Compound & Theory & Remark & Vibrational entropy S_vib at 300 K [k_B per atom] & Zero-point energy (ZPE) [meV atom⁻¹] \\
\hline
amorphous B58Si24Y18 oxide & r2SCAN+rVV10 & a learned potential made the glass & 1.72 & 111 \\